Computed values

| Crystal | Symmetry | Functional | Volume-normalised absorption cross-section of a small spherical particle in water over 400–700 nm [μm²/μm³] | Volume-normalised absorption cross-section of a small spherical particle in water over 700–1350 nm [μm²/μm³] |
|---|---|---|---|---|
| YSc3Cu4 | P4/mmm | r2SCAN | 27 | 8.6 |
| tetragonal La3Ni2As2N3 | I4/mmm, No. 139 | r2SCAN | 11 | 11 |
| hexagonal CaScB4 | P6/mmm, No. 191 | r2SCAN | 18 | 13 |
| Y3Pd4In7 | C2/m | r2SCAN | 22 | 4.3 |
| hexagonal La4P3Te | P6_3/mmc, No. 194 | r²SCAN+rVV10 | 9.5 | 7.7 |
| orthorhombic ScZnIn2 | Ama2, No. 40 | r2SCAN | 14 | 3.3 |
| ThCr2Si2-type PrCo2Si2 | - | r2SCAN | 17 | 9.1 |
| tetragonal Ca2AgAl7 | P-4m2, No. 115 | r2SCAN | 9.9 | 4.8 |
| IrCuZn3 | C2/m | r2SCAN | 18 | 5.1 |
| rhombohedral Sr4Ag2Zn | R-3m, No. 166 | r2SCAN | 46 | 6.0 |
| Y4AlSi3 | Pmm2 | r2SCAN | 14 | 7.8 |
| tetragonal Sr2Rh3CuBi4 | P-4m2, No. 115 | r²SCAN+rVV10 | 26 | 7.4 |
| tetragonal SrNiIrAs2 | I-4m2, No. 119 | r2SCAN | 22 | 9.0 |
| tetragonal Sc2IrGa8 | P4/mmm, No. 123 | r2SCAN | 12 | 4.4 |
| cubic Sc2Ir6P | Fm-3m, No. 225 | r2SCAN | 9.7 | 3.4 |
| tetragonal SrPd2SbAs | I4/mmm, No. 139 | r2SCAN | 26 | 7.4 |
| hexagonal HfIrAl | P-62m, No. 189 | r2SCAN | 11 | 7.1 |
| tetragonal MgPd3 | I4/mmm, No. 139 | r2SCAN | 16 | 5.6 |
| tetragonal Sc5PtIn4 | P4/mmm, No. 123 | r2SCAN | 16 | 7.4 |
| tetragonal La2CoInGa | P4/mmm, No. 123 | r2SCAN | 19 | 5.1 |
| MgRh2Al3 | Cmcm | r2SCAN | 32 | 8.7 |
| orthorhombic Ca2Cu2Al | Immm, No. 71 | r2SCAN | 35 | 4.5 |
| tetragonal Ca2Au3InGe4 | P-4m2, No. 115 | r2SCAN | 14 | 6.8 |
| hexagonal MnCoGe | P-62m, No. 189 | r2SCAN | 12 | 4.1 |